Simulation summary

Compound & Symmetry & Functional & Remark & Mixing enthalpy with respect to R3m HgZn$_{2}$S$_{3}$ and R3m HgMg$_{2}$S$_{3}$ [meV/atom] \\
\hline
monoclinic ZnMgHgS$_{3}$ & Cm & LDA & doubtful: it includes the strain energy of another functional's geometry & 9.000 \\